DFT results

Sc₂GaP (Cmcm) by r2SCAN => optical absorption per unit volume of a small spherical particle in water between 400 and 700 nm 16 μm²/μm³, optical absorption per unit volume of a small spherical particle in water between 700 and 1350 nm 6.5 μm²/μm³
half-Heusler TiRhBi by r2SCAN => dimensionless Fröhlich coupling strength for electrons 0.293, Eb (electron polaron) 9.1 meV, polaron mass for electrons 0.80 m_e, hole Fröhlich coupling constant 0.321, hole-polaron binding energy Eb 10 meV, h⁺ polaron eff. mass 0.99 m_e